At the r2SCAN level, Cu-alloyed Au9In4 (Cu site fraction 14/36 on the Au sublattice) (remark: it fails the test of stability) shows a relative volume of formation of -6.93 %, an energy of formation ΔEf of -0.1395 eV/atom and a formation energy relative to competing phases of 0.0343 eV/atom.
At the r2SCAN level, CuSn with Bi on 2 of 10 Sn sites shows a relative volume of formation of -6.04 %, an energy of formation ΔEf of -0.0037 eV/atom and a formation energy relative to competing phases of 0.0377 eV/atom.
According to r2SCAN, Cu6Sn5 with Al on 5 of 10 Sn sites (remark: it fails the test of stability) has a relative volume of formation of -1.42 %, an energy of formation ΔEf of -0.0852 eV/atom and a formation energy relative to competing phases of 0.088 eV/atom.
According to r2SCAN, NiSb with 5/10 substitution of Ni atoms by Ag and 5/10 substitution of Sb atoms by Bi (remark: it fails the test of stability) has a relative volume of formation of -10.50 %, an energy of formation ΔEf of -0.0330 eV/atom and a formation energy relative to competing phases of 0.0945 eV/atom.